Calculated properties

Task: estimate the HSE result for Sr2ScPO6 (space group I4/mmm) (on the lattice of Sr2ScSbO6).
Answer: calculated minimum vertical band gap 4.792 eV

Task: estimate the rVV10 result for PtTaNbTe6 (space group Cm) (+3% biaxial strain in the (001) plane).
Answer: volume 29.7 A^3/atom

Task: estimate the r²SCAN result for HfCuSi (space group I4/mmm).
Answer: 5d-projected electron count per Hf site in the occupied bands 3.3, mean energy of the filled hafnium 5d states measured from the Fermi level -2.37 eV, 3d-projected electron count per Cu site in the occupied bands 9.7, mean energy of the filled copper 3d states measured from the Fermi level -3.68 eV, 3p-projected electron count per Si site in the occupied bands 3.2 and mean energy of the filled silicon 3p states measured from the Fermi level -3.53 eV

Task: estimate the r²SCAN result for LaMnSbO (space group P4/nmm).
Answer: effective mass of conduction electrons within the a–b plane 2.4 m₀ and m_e*[001] 3.1 m₀

Task: estimate the r²SCAN result for BaPd2In (space group R-3m).
Answer: 5p-projected electron count per In site in the occupied bands 2.3 and mean energy of the filled indium 5p states measured from the Fermi level -2.46 eV

Task: estimate the mBEEF result for the (110) surface of HfWO4 (space group I41md) (9.6 Å film).
Answer: E_vac − E_CBM 4.44 eV

Q: What does r²SCAN+rVV10 give for Fd-3m YRh2(110) on Pnma LaGaO3(001)?
A: The shortest distance across the interface is 2.17 Å and the interface dipole Δ is -0.36 eV.

Q: What does r²SCAN give for Ir2AuBe3 (space group P4/mmm)?
A: The volume is 11.5 A^3/atom.

Q: What does GGA-PBEsol give for Ru2CuAl3 (space group Cmmm) (at 2.5 GPa)?
A: The lowest zone-center optical phonon frequency (negative if imaginary) is 136.2 cm-1.

Task: estimate the r²SCAN result for Co2N (space group Pnnm).
Answer: average Bader volume of Co 9.8 Å^3 and average Bader volume of N 8.0 Å^3

Task: estimate the r²SCAN+U result for Ag2NiMnO4 (space group P2/m).
Answer: G-modulus 44 GPa and Young's modulus of elasticity 121 GPa

Q: What does OFR2 give for MnB4 (space group Immm) (+1.5% biaxial strain in the (001) plane)?
A: The density of states N(E) averaged over approximately E_F ± 0.2 eV is 0.120 states/eV per atom, the spin polarisation near the Fermi level is -22.47 % and the maximum site-projected spin moment is 0.632 μB.

Q: What does r²SCAN give for KFe8Sc15S32 (space group R-3m) (remark: the magnetic order is undecided)?
A: The total magnetic moment per atom is 0.00 μB per atom.

Q: What does r²SCAN give for Ni2In3 (space group P-3m1)?
A: The root mean square Fermi velocity is 7.57 10⁵ m/s, the plasma frequency along the a axis is 5.54 eV, the b-axis plasma frequency is 5.54 eV and the plasma frequency for light polarized along c is 4.28 eV.

Task: estimate the PET-OMAD-S (machine-learned potential) result for BaSrMg2Si2 (space group P4mm).
Answer: incompressibility 38 GPa

Q: What does rev-vdW-DF2 give for WSe2 (space group P-6m2) (-3% biaxial strain in the (0001) plane)?
A: The effective mass of electrons is 0.43 m₀.